compound  symmetry  system  measured  functional  remark  result
PbBi7O8Cl8  P4mm  -  -  HSE06+D3  -  calculated band-gap energy (incl. SOC) 0.71 eV; density ρ 7.99 g/cc; decomposition energy ΔEd (compound minus competing phases) 39 meV atom⁻¹
ScPd5As  P4/mmm  -  -  DFT-HSE06  -  average volume per atom 16.0 A^3/atom
TiGe5  Pmma  -  -  DFT-r2SCAN  -  maximum local magnetic moment 0.47 μB; μ0M 0.00 T; magnitude of the spin polarization at the Fermi level 0.00 %; energy advantage of parallel spin alignment over the best alternative arrangement -4 meV per magnetic atom
Fe6Cu2Al  R-3  double counting: fixed, bands: r2scan, kelvin: 600  -  r2SCAN+DMFT at 600 K with a fixed double counting, paramagnetic  -  DMFT bandgap Eg in the PM phase 0.0 eV; largest persistent on-site moment along one axis in the paramagnetic DMFT solution 1.75 μB; largest unscreened (instantaneous) local moment along one axis within DMFT 2.31 μB
K2RuBr6  C2/m  -  -  r2SCAN+rVV10 shifted to the HSE06 gap  -  calculated absorption edge offset above Eg 0.76 eV; E_onset (direct absorption, α = 10/μm) 2.57 eV; direct contribution to the absorption coefficient at 589 nm 0.48 per μm; limiting efficiency of a 0.5-micrometre-thick solar cell based on the direct absorption spectrum 15.0 %
BeInPO4  Pna21  -  -  DFT-r2SCAN  -  energy above the ground-state hull 0.0 meV atom⁻¹; E_coh per atom 5.33 eV/atom; density ρ 4.06 g/cc
Y6CrO12  R-3  -  -  r2SCAN shifted to the HSE06 gap  -  calculated absorption edge offset above Eg 0.08 eV; E_onset (direct absorption, α = 10/μm) 1.97 eV; direct contribution to the absorption coefficient at 589 nm 19 per μm; limiting efficiency of a 0.5-micrometre-thick solar cell based on the direct absorption spectrum 23.1 %
CaPtZnGa2  Imm2  -  -  DFT-r2SCAN  -  electric field gradient (EFG) Vzz at calcium nuclei 2.51 ×10²¹ V/m²; EFG asymmetry parameter η at the Ca site 0.04; magnitude of CQ(Ca) 2.47 MHz; max. NQR freq. (Ca) 0.530 MHz; electric field gradient (EFG) Vzz at zinc nuclei 2.66 ×10²¹ V/m²; EFG asymmetry parameter η at the Zn site 0.39
Sr3N2  R-3c  -  -  DFT-HSE06  -  calculated bandgap energy 1.01 eV
AgScHfS4  Imma  n-type carriers  -  HSE06 + spin-orbit coupling  -  maximum power factor divided by relaxation time at 300 K 7.8 ×10¹⁰ W/(m K² s); maximum power factor divided by relaxation time at 600 K 26 ×10¹⁰ W/(m K² s); maximum power factor divided by relaxation time at 900 K 48 ×10¹⁰ W/(m K² s)
KFe4HC13O13  Cc  -  -  r2SCAN+rVV10  -  energy above the ground-state hull 396 meV atom⁻¹; E_coh per atom 5.73 eV/atom; density ρ 2.36 g/cc
Si2Te3S  Cm  -  -  HSE06 + spin-orbit coupling  -  intrinsic carrier density at 900 K 2.5e+16 cm⁻³
CuAl2Si2As5  C2  -  -  DFT-r2SCAN  -  net magnetic moment μ 0.00 μ_B/atom
Ba2PtCuAl4  Amm2  -  -  DFT-r2SCAN  -  bulk modulus B 55 GPa
film of Cr3C2(001) on CdSnAs2(100)  -  -  -  r2SCAN+rVV10 with HSE06 band edges  this method failed a lab check: a barrier's change between two metals on one substrate  Schottky barrier Φn -0.01 eV; Schottky barrier Φp 0.20 eV
Ag8CdAl6TcF32  P-1  -  -  DFT-r2SCAN  the magnetic order is undecided  maximum local magnetic moment 1.65 μB; μ0M 0.06 T; energy advantage of parallel spin alignment over the best alternative arrangement 0.0 meV per magnetic atom
Zr2Fe2Al  Cmmm  -  -  DFT-r2SCAN  -  free-carrier plasma frequency 3.92 eV; √⟨v_F²⟩ 4.35 ×10⁵ m/s; electrical resistivity times electron MFP 14.9 ×10⁻¹⁶ Ω m²; lowest plasma frequency ωp 2.69 eV; maximum plasma energy ħω_p 4.75 eV; product of resistivity and electron mean free path along the most favourable axis 10.1 ×10⁻¹⁶ Ω m²
thallium carbonate  C2/m  -  density 7.11 g/cm³ (monoclinic, 298 K)  r2SCAN+rVV10  -  density ρ 7.58 g/cc; decomposition energy ΔEd (compound minus competing phases) -172 meV atom⁻¹; E_coh per atom 4.71 eV/atom
Rb3Ti2Cl9  Cmc21  -  -  r2SCAN+U+rVV10  -  ΘCW 9.5 K
hexagonal Si3N4(10-10) on top of BaSe3(101)  -  -  -  r2SCAN+rVV10 with HSE06 band edges  -  Ev(Si3N4) - Ev(BaSe3) -1.11 eV; Ec(Si3N4) - Ec(BaSe3) 2.83 eV
Ba3Mg4In4  Immm  -  -  DFT-r2SCAN  -  mean Bader atomic volume of barium 30.9 Å^3; mean Bader atomic volume of magnesium 12.4 Å^3; mean Bader atomic volume of indium 52.2 Å^3
Sr4Pd4Sn3  C2/c  -  -  DFT-r2SCAN  -  maximum ρλ over the transport axes 42.6 ×10⁻¹⁶ Ω m²
molybdenum dioxide  Pnma  -  -  r2SCAN+U  -  net magnetic moment μ 0.67 μ_B/atom
ZrGeAs  P4/nmm  -  -  DFT-r2SCAN  -  real part ε1 of the complex permittivity for 633 nm light 10; absorptive part ε2 of the complex permittivity for 633 nm light 15
FeCo3Mn4  Im-3m  -  -  DFT-HSE06  -  net magnetic moment μ 2.94 μ_B/atom
dicopper tin trisulfide  Imm2  (001)-plane biaxial strain: +1%  -  DFT-HSE06  doubtful  calculated bandgap energy 0.58 eV
Y4RuCu2Zn  R-3m  -  -  DFT-PBEsol  -  density of states N(E) averaged over approximately EF ± 0.2 eV 0.669 states/eV per atom; G_VRH 36.66 GPa; VRH-averaged elastic modulus E 96.07 GPa; elastic stiffness coefficient c11 134.2 GPa; elastic stiffness coefficient c12 63.56 GPa; elastic stiffness coefficient c13 54.37 GPa
Cd2STe  Pmn21  (1 0 0) face, 6.5 Å thick film  -  DFT-PBEsol  -  surface ionization energy 5.56 eV
NaInP2S6  Fdd2  -  -  r2SCAN+rVV10 shifted to the HSE06 gap  -  refractive index na at 589 nm 2.19; refractive index at 589 nm for light polarized along b 2.25; refractive index nc at 589 nm 2.38
Ca2BiF  P21/c  -  -  DFT-HSE06  -  high-frequency dielectric constant 7.50; n 2.74; birefringence 0.160; reflectance in the transparent region below the gap 0.216; clamped-ion polarisability 16.9 Å³ per formula unit
Ti2NbPd  P4/mmm  -  -  DFT-r2SCAN  -  real part ε1 of the complex permittivity for 633 nm light -13; absorptive part ε2 of the complex permittivity for 633 nm light 30
amorphous InGaZnO4  -  interstitial copper (Cu_i), arithmetic mean over sites  -  DFT-HSE06  this method failed its lab check; a learned potential made the glass  effective correlation energy U for charge state +2 1.75 eV